1. MgTe in Fm-3m: r²SCAN+rVV10 formation energy from the elements -0.99 eV atom⁻¹; vs experimental value: MgTe (phase not stated): formation enthalpy = -50 kcal/mol (298 K)